| Crystal | Symmetry | System | Theory | Remark | Result |
|---|---|---|---|---|---|
| Hf6Sc8ZnN15 | C2/m, no. 12 | wavelength: 633, thickness: 10 | DFT (PBEsol) | - | ΔR between polarizations at 633 nm 30 points; a* − b* 18 |
| MoWTe4 | Cm, no. 8 | - | r²SCAN+rVV10 | - | Fermi-level DOS including spin-orbit effects 0.17 per eV per atom |
| AlCr | Fd-3m, no. 227 | - | HSE06 hybrid DFT | HSE06's gap comes out well under the semilocal one, so its electrons may have settled in another state | theoretical direct band gap 1.60 eV |
| La2LiRbSe4 | Cmcm, no. 63 | at T = 600 K | r²SCAN+rVV10 | - | a-axis κ_ph within one 100 nm crystallite 1.1 W m⁻¹ K⁻¹; b-axis κ_ph within one 100 nm crystallite 0.59 W m⁻¹ K⁻¹; lattice thermal conductivity along the c axis within a single 100 nm grain 0.66 W m⁻¹ K⁻¹ |
| silver metasilicate (Ag2SiO3) | P212121, no. 19 | P_{Si} | DD-RSH-CAM | - | (+/0) donor level above the valence band 3.06 eV; (+/0) donor level below the conduction band 0.09 eV |
| Cu2FeZr3S8 | R-3m | - | r2SCAN meta-GGA | - | magnetic moment per atom 0.00 μB/atom |
| MnVYSi2 | I-4m2, no. 119 | - | r2SCAN meta-GGA | - | imaginary part of the interband dielectric function at 3 eV 14; imaginary part of the interband dielectric function at 5 eV 8.1 |
| magnesium metavanadate (MgV2O6) | Amm2, no. 38 | - | r2SCAN meta-GGA | - | second-order elastic constant C11 216 GPa; second-order elastic constant C12 30.2 GPa; second-order elastic constant C13 24.4 GPa; second-order elastic constant C22 138 GPa; second-order elastic constant C23 51.5 GPa; second-order elastic constant C33 79.4 GPa |